First-principles data

Q: What does r2SCAN give for RuB (P6$_3$/mmc)?
A: The Im ε$_{inter}$ at ħω = 0.5 eV is 0.68, the Im ε$_{inter}$ at ħω = 0.75 eV is 0.86, the Im ε$_{inter}$ at ħω = 1 eV is 1.7, the Im ε$_{inter}$ at ħω = 1.25 eV is 2.1, the Im ε$_{inter}$ at ħω = 1.5 eV is 2.7 and the Im ε$_{inter}$ at ħω = 2 eV is 10.

Task: estimate the r2SCAN result for Rb$_3$Ir$_2$H$_9$ (P6$_3$/mmc).
Answer: single-crystal elastic constant C11 33.1 GPa, single-crystal elastic constant C12 14.7 GPa, single-crystal elastic constant C13 9.3 GPa, single-crystal elastic constant C33 39.8 GPa and single-crystal elastic constant C44 7.0 GPa